r2SCAN meta-GGA run on Zn₉Ti₂La in R3̄m finished: elastic constant (C11) = 174 GPa, elastic constant (C12) = 57.4 GPa, elastic constant (C13) = 57.8 GPa, elastic constant (C33) = 180 GPa, elastic constant (C44) = 66.3 GPa, elastic constant (C14) = 2.2 GPa